HSE06 run on In2KTe4Tl (space group I422) finished: theoretical band gap = 1.86 eV
r2SCAN run on CoCrPt2 (space group P4/mmm) finished: unscreened plasma energy of free electrons = 4.75 eV, sunlight absorbed by an opaque piece = 36 %, daylight through a 10 nm film = 12 %, mean interband ε2 from 800 to 2500 nm = 38